Simulation summary

[HSE06 hybrid DFT] Cs₃KTc₂O₈ (C2/m, #12): computed smallest valence-to-conduction band separation at the same k-point = 1.56 eV
[HSE06 hybrid DFT] Cu₃SiO₄ (C2, #5): computed smallest valence-to-conduction band separation at the same k-point = 1.43 eV, ρ_calc = 5.25 g/cm3, decomposition energy (negative if stable) = 141 meV/atom
[HSE06 hybrid DFT] BaCaWF₇ (P2₁/c, #14): computed smallest valence-to-conduction band separation at the same k-point = 3.81 eV
[HSE06 hybrid DFT] RbBi (P2₁/c, #14): computed smallest valence-to-conduction band separation at the same k-point = 0.86 eV, computed energy gap including spin-orbit interaction = 0.57 eV, computed smallest direct gap including spin–orbit coupling (SOC) = 0.60 eV